Simulation summary

Calculations on monoclinic GaHfF5 (C2/c) with r2SCAN yield a crystal density of 4.68 g/cc. With r2SCAN+rVV10, we obtain for rhombohedral Ba3Se (R-3m) a crystal density of 3.85 g/cc. Calculations on triclinic FeZrO4 (P1) with r2SCAN+U yield a crystal density of 4.79 g/cc and a decomposition energy ΔE_d (compound minus competing phases) of 66 meV per atom. With r2SCAN, we obtain for amorphous Co89Nb11 (remark: a learned potential made the glass) a mass per unit volume of 8.911 g/cc, an average coordination number of 12.6, a bond length averaged over all bonds of 2.565 Å and an energy of formation of 0.090 eV/atom. Calculations on amorphous Zr82Y18 oxide with r2SCAN+rVV10 (remark: a learned potential made the glass) yield a mass per unit volume of 5.462 g/cc, a Young's modulus E of 134.893 GPa, an average cation coordination of 6.564, a bond length averaged over all bonds of 2.162 Å and an energy of formation of -3.712 eV/atom. Calculations on monoclinic ordered Sn0.4Si0.6 (Cm) with r2SCAN yield a crystal density of 4.216 g/cc, a mean nearest-neighbour distance of 2.458 Å, an a-axis length of 13.71 Å, a cell length b of 4.148 Å, a lattice parameter c of 10.18 Å and a β (conventional cell) of 118.9 °. Calculations on orthorhombic CaH(BH4) (Pmn21) with r2SCAN yield a crystal density of 1.53 g/cc, a decomposition energy ΔE_d (compound minus competing phases) of 19 meV per atom and a cohesive energy of 3.29 eV/atom. Calculations on glassy Ti0.51La0.27Nb0.22Ox with r2SCAN+rVV10 (remark: a learned potential made the glass) yield a mass per unit volume of 4.872 g/cc, a Young's modulus E of 102 GPa, an average cation coordination of 6.26, a bond length averaged over all bonds of 2.146 Å and an energy of formation of -3.37 eV/atom. Calculations on trigonal BaBi8O (P-3m1) with r2SCAN yield a crystal density of 8.65 g/cc, a decomposition energy ΔE_d (compound minus competing phases) of 35 meV per atom, a cohesive energy of 2.83 eV/atom and a D(E_F) of 0.126 per eV per atom. Calculations on monoclinic CdFe(SO4)2 (C2/m) with r2SCAN+U yield a crystal density of 4.04 g/cc and a decomposition energy ΔE_d (compound minus competing phases) of -2 meV per atom. Calculations on orthorhombic La4O4Se3 (Amm2) with r2SCAN+rVV10 yield a crystal density of 6.19 g/cc, a decomposition energy ΔE_d (compound minus competing phases) of -36 meV per atom and a cohesive energy of 6.47 eV/atom. In experiments on La4O4Se3 (Amm2), the density is 6.19 g/cm³ (single crystal, directly measured density). With r2SCAN+rVV10, we obtain for glassy LaAlOx (La:Al = 56:44) (remark: a learned potential made the glass) a mass per unit volume of 5.133 g/cc, a Young's modulus E of 86.715 GPa, an average cation coordination of 5.596, a bond length averaged over all bonds of 2.254 Å and an energy of formation of -3.515 eV/atom. Calculations on glassy Se0.41Ge0.25As0.2In0.14 with r2SCAN+rVV10 (remark: a learned potential made the glass) yield a mass per unit volume of 5.109 g/cc, a Young's modulus E of 35.628 GPa, an average coordination number of 3.200, a bond length averaged over all bonds of 2.546 Å and an energy of formation of -0.205 eV/atom. Calculations on amorphous Ca70Zr30 with r2SCAN (remark: a learned potential made the glass; the alloy has partly unmixed) yield a volumetric mass density of 2.48 g/cc. With r2SCAN, we obtain for orthorhombic CoTi2WN5 (Pmn21) a crystal density of 7.60 g/cc and a cohesive energy of 6.13 eV/atom. Calculations on trigonal Lu2C (P-3m1) with r2SCAN+D4 yield a crystal density of 9.72 g/cc, a decomposition energy ΔE_d (compound minus competing phases) of 40 meV per atom and a D(E_F) of 0.54 per eV per atom. With LDA, we obtain for Zr3Rh2IrIn3 (P-6) a crystal density of 10.44 g/cc, a decomposition energy ΔE_d (compound minus competing phases) of 18 meV per atom and a D(E_F) of 0.67 per eV per atom. With r2SCAN, we obtain for monoclinic BeGeAsP (Cc) a crystal density of 4.19 g/cc, a decomposition energy ΔE_d (compound minus competing phases) of 3 meV per atom and a cohesive energy of 3.77 eV/atom. Calculations on monoclinic Ca2(O2)F2 (C2/m) with r2SCAN yield a crystal density of 3.18 g/cc, a decomposition energy ΔE_d (compound minus competing phases) of 5 meV per atom and a cohesive energy of 5.13 eV/atom. Calculations on tetragonal Sc2ZrRu (P4/mmm) with r2SCAN yield a crystal density of 5.81 g/cc, a cohesive energy of 5.32 eV/atom and a D(E_F) of 0.886 per eV per atom. Calculations on La2CoRu3Ga4 (P-4m2) with r2SCAN yield a crystal density of 8.23 g/cc. With r2SCAN+rVV10, we obtain for glassy hafnium yttrium oxynitride (Hf0.79Y0.21O0.832N0.709) (remark: a learned potential made the glass) a mass per unit volume of 8.982 g/cc, a Young's modulus E of 150.045 GPa, an average cation coordination of 5.925, a bond length averaged over all bonds of 2.179 Å and an energy of formation of -2.803 eV/atom. With PBEsol, we obtain for tetragonal Mn8Ge (I4/mmm) a crystal density of 8.820 g/cc, a mean nearest-neighbour distance of 2.356 Å, an a-axis length of 7.422 Å, a lattice parameter c of 3.501 Å and a Mn-site bond length averaged over the 12 nearest neighbours of 2.467 Å. With r2SCAN, we obtain for ZrAl3-type Pd3In (I4/mmm) a crystal density of 11.28 g/cc, a decomposition energy ΔE_d (compound minus competing phases) of -23 meV per atom, a cohesive energy of 4.18 eV/atom and a D(E_F) of 0.19 per eV per atom. Calculations on Hg2SnSiAs4 (I-4) with r2SCANh yield a crystal density of 6.77 g/cc and a decomposition energy ΔE_d (compound minus competing phases) of 17 meV per atom. With r2SCAN, we obtain for monoclinic BePb2Sn3Te6 (C2/m) a crystal density of 6.669 g/cc, a mean nearest-neighbour distance of 2.893 Å, an a-axis length of 19.69 Å, a cell length b of 4.533 Å, a lattice parameter c of 9.039 Å and a β (conventional cell) of 107.5 °. Calculations on glassy silicon tantalum magnesium oxynitride (Si0.41Ta0.36Mg0.23O1.752N0.132) with a learned potential yield a density (d) of 4.621 g/cc, a number density of atoms of 71.602 atoms/nm³ and a mean coordination of the cations of 4.711. With PBEsol, we obtain for trigonal YSc3C2Te2 (P3m1) a crystal density of 5.619 g/cc, a mean nearest-neighbour distance of 2.525 Å, an a-axis length of 3.590 Å, a lattice parameter c of 13.32 Å and a Te-site bond length averaged over the 6 nearest neighbours of 2.969 Å. With r2SCAN, we obtain for K2PtTe2 (Immm) a crystal density of 5.38 g/cc, a decomposition energy ΔE_d (compound minus competing phases) of -45 meV per atom and a cohesive energy of 3.35 eV/atom. With r2SCAN+rVV10, we obtain for glassy Hf0.66Ta0.34Ox (remark: a learned potential made the glass) a mass per unit volume of 8.992 g/cc, a Young's modulus E of 130.582 GPa, an average cation coordination of 6.207, a bond length averaged over all bonds of 2.067 Å and an energy of formation of -3.469 eV/atom. With r2SCAN, we obtain for rhombohedral lead metaniobate (R3m) a crystal density of 6.55 g/cc, a decomposition energy ΔE_d (compound minus competing phases) of 7 meV per atom and a cohesive energy of 6.24 eV/atom. When PbNb2O6 (R3m) is measured, the density is 6.48 g/cm³ (changbaiite). With r2SCAN+rVV10, we obtain for orthorhombic Cr2Sn2S5 (Cmcm) a crystal density of 4.72 g/cc, a decomposition energy ΔE_d (compound minus competing phases) of 132 meV per atom, a cohesive energy of 4.00 eV/atom and a D(E_F) of 0.30 per eV per atom.